Calculated properties

CoMg17O18 [P-3m1, no. 164], temperature: 300
functional: r²SCAN+U
remark: without scattering by spins
average lattice thermal conductivity of the isotopically pure crystal at 300 K (BTE, r2SCAN+U): 31.56 W/m·K